Cs₂HfTe₂Se [#36] was studied in DFT (r2SCAN), where its mass per unit volume equals 4.88 g/cm3, its decomposition energy (negative if stable) equals 34 meV per atom and its cohesive energy per atom equals 3.80 eV per atom. Within r2SCAN+U, Ca₂CrNbO₆ [#14] is found to have a mass per unit volume of 4.65 g/cm3 and a decomposition energy (negative if stable) of -36 meV per atom. Within DFT (PBE), KW4P5 [P63/mmc] is found to have a mass per unit volume of 9.29 g/cm3, a decomposition energy (negative if stable) of 23 meV per atom, a cohesive energy per atom of 5.59 eV per atom and a density of states at the Fermi level of 0.32 per eV per atom. Within DFT (r2SCAN), GaS [#58] is found to have a mass per unit volume of 3.70 g/cm3 and a decomposition energy (negative if stable) of 65 meV per atom. In experiments on GaS (P63/mmc), the density is 3.8 g/cm³.